DFT results

| crystal | system | theory | zero-phonon line for electron capture in charge state +1 [eV] | Franck–Condon relaxation energy on electron trapping by the +1 charge state [eV] | average phonon energy for electron capture in charge state +1 [meV] | lower bound on the electron–phonon coupling strength (Huang–Rhys S) for electron capture at defect charge +1 | classical barrier for nonradiative electron capture in the +1 charge state [eV] | peak emission energy Eem for electron capture at charge +1 (if radiative) [eV] |
|---|---|---|---|---|---|---|---|---|
| wurtz-kesterite Ag2ZnSiS4 | Fe_Zn | r2SCAN with HSE06 band edges | 2.11 | 0.17 | 50 | 3.5 | 5.36 | 1.94 |